Calculated properties

Al2 Ga3 V3 (Pmmm, orthorhombic) | DFT-PBEsol | unit cell volume: 111.8 Å³ | number of formula units Z: 1 | volume per atom: 13.98 Å³
rhodonite (MnSiO3) (P-1, triclinic) | r2SCAN+U | unit cell volume (50 atoms): 582.5 Å³
Cl4 In1 K1 Rb2 (P2/m, monoclinic) | r2SCAN+rVV10 | unit-cell volume (Z = 1): 264.1 Å³
Ge1 Hf1 Pt1 (P-62m, hexagonal) | DFT-r2SCAN | unit cell volume: 152.2 Å³ | number of atoms in the cell: 9
Ba1 Ga1 La1 O4 (I4mm, tetragonal) | DFT-PBE | cell volume V: 205.0 Å³ | number of atoms in the cell: 14
In4 Pb1 Te7 (P-3m1, trigonal) | PBE+D3(BJ) | volume of the unit cell (Z = 1): 368.2 Å³
Fe6 Hf1 V6 W4 Zr7 (R3m, rhombohedral) | MACE-MPA-0 (machine-learned potential) | volume of the unit cell (hexagonal axes): 1178 Å³ | number of formula units Z: 3
Li7 P1 S2 (R-3, rhombohedral) | DFT-r2SCAN | volume of the unit cell (hexagonal axes, Z = 3): 658.5 Å³ | volume per atom: 21.95 Å³
Al2C (P-3m1) | optB86b-vdW | unit cell volume: 85.12 Å³ | number of atoms in the cell: 6
Bi4 I2 Ru1 (I4/m, tetragonal) | r2SCAN+rVV10 | unit-cell volume: 959.3 Å³ | number of formula units Z: 4
hexagonal Na3Sb | DFT-r2SCAN | unit-cell volume: 232.2 Å³ | number of formula units Z: 2
Li2 Se3 Si1 (Imm2, orthorhombic) | DFT (LDA) | cell volume V (Z = 2): 258.9 Å³